Calculated properties

* Hf2O(PO4)2 (Cmce): r2SCAN mean Bader charge on hafnium atoms 2.82 e, mean Bader charge on phosphorus atoms 3.91 e, mean Bader charge on oxygen atoms -1.50 e